Q: What does DFT (r2SCAN) give for orthorhombic MgTiZn4 in Pmmm (remark: metallic, and in good metals electrons carry most of the heat)?
A: The K/μ is 1.60, the longitudinal sound velocity v_L is 5.22 km/s, the transverse speed of sound is 3.05 km/s, the average acoustic velocity is 3.38 km/s, the Debye temperature θ_D is 403 K and the minimum lattice thermal conductivity κ_min is 1.0 W m⁻¹ K⁻¹.

Task: estimate the r²SCAN+rVV10 result for tetragonal CdZn3Sn4N8 in P-4m2.
Answer: crystal density 6.71 g/cm³, formation energy ΔE_cp relative to the most competing phases 47 meV per atom and E_coh per atom 3.71 eV atom⁻¹

Task: estimate the DFT (r2SCAN) result for rhombohedral KOsF6 (potassium hexafluoroosmate(V)) in R-3.
Answer: energy above the ground-state hull 0.0 meV per atom, E_coh per atom 4.19 eV atom⁻¹, crystal density 4.87 g/cm³ and ΔH_f (incl. SOC) -2.409 eV atom⁻¹

Task: estimate the r²SCAN + SOC result for monoclinic V2RhGe in P21/m.
Answer: orbital moment μ_L of Rh for b-axis magnetisation 0.010 μB

Task: estimate the r²SCAN, for the best-conducting or the mean polarisation result for NiAs-type scandium monotelluride (wavelength: 633, thickness: 10).
Answer: lowest plasmon energy for the most conductive or the average polarisation 2.00 eV

Task: estimate the DFT (r2SCAN) result for the (10-1) surface of Na6Be8O11 in P-1 (ending in Na over Na and O).
Answer: outward shift δz of outer Na atoms with respect to mid-slab -0.35 Å

Task: estimate the DD-RSH-CAM result for MgY2HfO6 in R-3 (on the lattice of MgLa2HfO6).
Answer: calculated E_gap 6.91 eV

Task: estimate the DFT (r2SCAN) result for monoclinic Ca8Ag2In in Cm.
Answer: Ag 4d orbital occupancy per atom 9.9, occupied Ag 4d band centre relative to E_F -4.84 eV, In 5s orbital occupancy per atom 1.7, occupied In 5s band centre relative to E_F -5.28 eV, In 5p orbital occupancy per atom 3.9 and occupied In 5p band centre relative to E_F -1.22 eV

Task: estimate the DFT (r2SCAN) result for the wurtz-stannite AgCd2GaS4(010) surface (top layer S, then Ag, from the bulk band edges).
Answer: VBM depth below vacuum 6.38 eV

Q: What does r²SCAN+U+rVV10 give for triclinic Ni(NO3)2·6H2O in P-1?
A: The electron effective mass m* is 12.00 m_e.

Q: What does DFT (r2SCAN) give for triclinic BaS2O7 (barium disulfate) in P-1?
A: The bulk modulus B_0 is 17 GPa.

Task: estimate the r²SCAN+rVV10 result for rhombohedral KNa2PuCl6 in R3.
Answer: μ_Pu 4.71 μB